Calculations on ScP2O6F [No. 122] with r²SCAN yield a cell volume V (40 atoms) of 541.2 Å³ and a volume per atom of 13.53 Å³.